DFT results

FeB-type lanthanum monosilicide
functional: r2SCAN+rVV10
formation energy: -0.8 eV/atom
experimental value: formation enthalpy = -130 kJ/mol (298 K)

ordered SnS0.75Te0.25 (space group C2/m)
functional: WC
remark: doubtful: it includes the strain energy of another functional's geometry
formation energy: -0.4 eV/atom

Ba3Al2WO9 (space group P-3m1)
functional: r2SCAN meta-GGA
formation energy: -3.0 eV/atom

HfNiAs (space group P6_3/mmc)
functional: AM05
formation energy: -0.8 eV/atom

TiMoZn4 (space group F-43m)
functional: SevenNet-0 (machine-learned potential)
formation energy: -0.1 eV/atom

CuBTeSe (space group Cc)
functional: HSE06 hybrid DFT
formation energy: -0.1 eV/atom

Pt2HfSi (space group Cmcm)
functional: r2SCAN meta-GGA
formation energy: -1.1 eV/atom

Zr3VTa6Si8 (space group P1)
functional: r2SCAN meta-GGA
remark: doubtful
formation energy: -0.7 eV/atom

Hf4S3Se3Te2 (space group P3m1)
functional: r2SCAN meta-GGA
remark: doubtful: it includes the strain energy of another functional's geometry
formation energy: -1.5 eV/atom

hexagonal sodium antimonide
functional: DFT-LDA
formation energy: -0.5 eV/atom
experimental value: formation enthalpy = -197.6 kJ/mol, or -0.512 eV/atom

cubic sodium chlorate
functional: rVV10
formation energy: -0.8 eV/atom
experimental value: formation enthalpy = -365.8 kJ/mol (cubic)

LuRh7 (space group Fm-3m)
functional: r2SCAN meta-GGA
formation energy: -0.3 eV/atom

TaTi6 (space group I4/mmm)
functional: PET-MAD-S 1.6 (machine-learned potential)
formation energy: 0.1 eV/atom

Ti8Nb2Rh (space group C2/m)
functional: r2SCAN meta-GGA
formation energy: -0.1 eV/atom

ScGaTe3 (space group Pnma)
functional: r2SCAN+rVV10
formation energy: -0.9 eV/atom

Cr2Pt (space group Fd-3m)
functional: AM05
formation energy: -0.1 eV/atom

HfPd9Ga2 (space group P4/mmm)
functional: r2SCAN meta-GGA
formation energy: -0.6 eV/atom

ordered GeI1.25Br0.75 (space group Cm)
functional: optB88-vdW
remark: doubtful: it includes the strain energy of another functional's geometry
formation energy: -0.7 eV/atom

Li3TaS4 (space group P-43m)
functional: r2SCAN+rVV10
formation energy: -1.3 eV/atom

Ba2NiIrZn6 (space group R-3m)
functional: r2SCAN meta-GGA
formation energy: -0.3 eV/atom

Rb4Ge(P2Se6)2 (space group Pca2_1)
functional: r2SCAN+D3
formation energy: -0.7 eV/atom

Cu2BeGeS4 (space group I-42m)
functional: r2SCAN+rVV10
formation energy: -0.6 eV/atom

Nb2RhAl3 (space group P6_3/mmc)
functional: r2SCAN meta-GGA
formation energy: -0.7 eV/atom

Sc6Ru4CuAu (space group I4/mmm)
functional: MS-B86bl
remark: doubtful: it includes the strain energy of another functional's geometry
formation energy: -0.6 eV/atom

Ti3NbN4 (space group Pm-3m)
functional: r2SCAN meta-GGA
formation energy: -1.7 eV/atom

Pd4Ag5 (space group C2/m)
functional: r2SCAN meta-GGA
formation energy: -0.1 eV/atom

HgSH (space group P2_1/c)
functional: r2SCAN+rVV10
formation energy: -0.1 eV/atom

Ca3C3Te (space group P-6m2)
functional: r2SCAN meta-GGA
formation energy: -0.6 eV/atom

K2CaZrSe4 (space group P2/m)
functional: optPBE-vdW
formation energy: -1.6 eV/atom

AlBN2 (space group Aem2)
functional: rev-vdW-DF2
formation energy: -1.1 eV/atom

La2IrTe (space group R-3m)
functional: r2SCAN+rVV10
formation energy: -1.3 eV/atom

Ba3Fe2WO9 (space group P-3m1)
functional: r2SCAN+U
formation energy: -2.6 eV/atom